Calculated properties

compound & symmetry & method & result \\
\hline
monoclinic Bi2 Ca1 In4 & No. 12 & N12 & volume of the unit cell 383.4 Å³; number of formula units Z 2 \\
Cd3Hg2SeTe4 & Imm2 & r2SCAN+D3(BJ) & unit cell volume (20 atoms) 668.8 Å³ \\
orthorhombic Ba1 O6 Pb1 Sr1 Ti1 & No. 25 & r2SCAN & unit cell volume (10 atoms) 140.9 Å³ \\
orthorhombic Al3 As1 B1 P3 & No. 25 & HSE06 & volume of the conventional unit cell 298.9 Å³; number of formula units Z 2 \\